Formula	Symmetry	Case	Method	Result
Ni2GeSi (110)	Pmc21, No. 26	GeSi termination above 2 Ni	r²SCAN	change in distance of the outermost Ge atoms from the slab midplane on relaxation 0.04 Å; change in distance of the outermost Si atoms from the slab midplane on relaxation -0.26 Å
BiLaO4 (11-1)	C2/c, No. 15	O termination above Bi	r²SCAN	change in distance of the outermost O atoms from the slab midplane on relaxation 0.11 Å